{"formula": "Cr6RuSi", "sg": "Pm-3", "xc": "DFT (r2SCAN)", "intensity reflection coefficient at 450 nm [%]": 59, "intensity reflection coefficient at 550 nm [%]": 59, "intensity reflection coefficient at 633 nm [%]": 61, "intensity reflection coefficient at 650 nm [%]": 61}
{"formula": "LaIn6Sn", "sg": "Cmmm, orthorhombic", "xc": "DFT (r2SCAN)", "intensity reflection coefficient at 450 nm [%]": 74, "intensity reflection coefficient at 550 nm [%]": 77, "intensity reflection coefficient at 633 nm [%]": 80, "intensity reflection coefficient at 650 nm [%]": 80}